Simulation summary

Formula	Space group	Functional	Adsorption energy of H2O by r2SCAN [eV]	Adsorption energy of NH3 by r2SCAN [eV]	Adsorption energy of H2O less that of NH3 by r2SCAN [eV]
PrCu2Al	#63	r2SCAN meta-GGA	-0.78	-0.87	0.091